DFT results

r2SCAN predicts that MoGa2Si (space group Cmcm) has a conventional cell volume of 761.8 Å³ and a number of formula units Z of 12.
r2SCAN+rVV10 gives C$_{20}$S$_{2}$F$_{14}$ (space group #12) a volume of the unit cell (Z = 2) of 843.8 Å³.
HSE06+D3 predicts that In$_{3}$AsSe$_{3}$ (space group #160) has a unit cell volume (hexagonal axes) of 559.6 Å³ and a number of formula units Z of 3.
r2SCAN predicts that OsTcWSc (space group #51) has a volume of the unit cell of 126.5 Å³ and a number of atoms in the cell of 8.